DFT results

We ran AM05 on NiAs-type BaO (-1% biaxial strain in the (10-10) plane) and found that its mean atomic volume is 20 Å3/atom.
When Ta2W3Ti2 [R-3m] is calculated with r2SCAN meta-GGA, the mean atomic volume is 17 Å3/atom.